| Formula | Symmetry | Theory | Total spin moment per formula unit [μB] |
|---|---|---|---|
| U-Co compound UCo₂ | Fd3̄m, No. 227 | DFT (LDA) | 0.00 |